Computed values

cubic Cr3Rh [Pm-3m]; PBEsol; lowest optical phonon at the zone centre (negative if imaginary) 156.7 cm⁻¹
tetragonal Ti10RhSb5 [I422]; r2SCAN; states at the Fermi level 0.71 per eV per atom
Nb2Fe3Ru [P63/mmc]; r²SCAN + spin-orbit coupling; orbital moments (spins along a, Fe) 0.058 μB
orthorhombic Nb5In3 [Cmmm]; PET-OMat-S (machine-learned potential); lowest optical phonon at the zone centre (negative if imaginary) 98.32 cm⁻¹